{"formula": "FePt₂Zr₅", "sg": "Pbam", "xc": "DFT (r2SCAN)", "zz component of the Fe electric-field-gradient tensor in its principal axis system [×10²¹ V/m²]": 14.2, "asymmetry parameter η of the Fe EFG tensor": 0.53}
{"formula": "P63mc ZnS(10-10) [4H polytype] on P-4m2 InGaP2(001) [zincblende (100)]", "xc": "r2SCAN+rVV10", "interfacial work of separation [J/m^2]": 0.66, "shortest distance across the interface [Å]": 2.33, "interfacial dipole energy [eV]": 0.49}
{"formula": "Ag2CuS2", "sg": "P21/c", "xc": "DFT (PBEsol)", "min. Cu–1NN distance [Å]": 2.288, "first-shell Cu bond distance (max.) [Å]": 2.345}
{"formula": "CeCl₈Fe₂", "sg": "C2/m", "xc": "r2SCAN+U+rVV10", "theoretical E_g^dir [eV]": 0.45}
{"formula": "C18H12N6NiS4", "sg": "P-1", "xc": "HSE06+D3(BJ)", "theoretical band gap E_g [eV]": 2.08}
{"formula": "AlPd₂SbTi₂", "sg": "I4̄2d", "xc": "DFT (r2SCAN)", "formation energy relative to the convex hull [meV/atom]": 59, "cohesive energy per atom [eV atom⁻¹]": 4.61, "D_calc [g/cm³]": 6.78, "heat of formation with spin-orbit effects included [eV atom⁻¹]": -0.657}
{"formula": "Pt6InAs", "sg": "P4/mmm", "xc": "DFT (r2SCAN)", "average Bader charge of Pt [e]": -0.28, "average Bader charge of In [e]": 1.14, "average Bader charge of As [e]": 0.53}
{"formula": "β-Ga₂Se₃", "sg": "Cc", "case": "+0.5% uniaxial strain parallel to [010]", "xc": "TASK", "theoretical band gap E_g [eV]": 2.37, "measured": "unstrained Ga2Se3 (β, Cc): band gap 1.98 eV (300 K, indirect, optical absorption)"}
{"formula": "Cl₆KPdY", "sg": "P312", "xc": "r2SCAN+rVV10", "formation energy relative to the convex hull [meV/atom]": 66, "cohesive energy per atom [eV atom⁻¹]": 3.87, "D_calc [g/cm³]": 2.88}
{"formula": "Ni₂Pd₄Te", "sg": "P4/mmm", "xc": "DFT (r2SCAN)", "maximum local magnetic moment [μ_B]": 1.33, "unsigned degree of spin polarisation at E_F [%]": 0.00}
{"formula": "Mo₃N₆TiV₂", "sg": "P3m1", "xc": "DFT (LDA)", "DOS within ~0.4 eV of E_F [states/eV per atom]": 0.468}
{"formula": "PSiZn", "sg": "C2/m", "xc": "DFT (r2SCAN)", "enthalpy of formation [eV atom⁻¹]": -0.20}
{"formula": "Cu3Sn(PO4)4", "sg": "Pm", "xc": "DFT (r2SCAN)", "number of electrons in occupied 3d states per Cu atom": 9.1, "normalized first moment of the occupied Cu 3d projected density of states about the VBM [eV]": -2.40, "number of electrons in occupied 5s states per Sn atom": 0.6, "normalized first moment of the occupied Sn 5s projected density of states about the VBM [eV]": -8.87, "number of electrons in occupied 5p states per Sn atom": 0.9, "normalized first moment of the occupied Sn 5p projected density of states about the VBM [eV]": -6.24}
{"formula": "Fm-3m MgO(100) on F-43m GaAs(100), fit 2", "xc": "r2SCAN+rVV10", "interfacial work of separation [J/m^2]": 0.716, "shortest distance across the interface [Å]": 2.01, "interfacial dipole energy [eV]": -1.87}
{"formula": "CaVO3", "sg": "P-1", "xc": "r2SCAN+U", "enthalpy of formation [eV atom⁻¹]": -2.94}
{"formula": "Cu₃Si", "sg": "Pm3̄m", "xc": "DFT (r2SCAN)", "zz component of the Cu electric-field-gradient tensor in its principal axis system [×10²¹ V/m²]": -3.06, "asymmetry parameter η of the Cu EFG tensor": 0.00, "magnitude of the Cu quadrupole coupling constant [MHz]": 16.3, "highest zero-field quadrupole resonance frequency of the Cu nuclei [MHz]": 8.13, "zz component of the Si electric-field-gradient tensor in its principal axis system [×10²¹ V/m²]": 0.00}